Simulation summary

derived from VASP (r²SCAN) and from the RPA on formation and cohesion (on r²SCAN's orbitals) run on Cu3Au-type TaIr3 finished: disagreement between the RPA's formation energy and the functional's = 0.025 eV per atom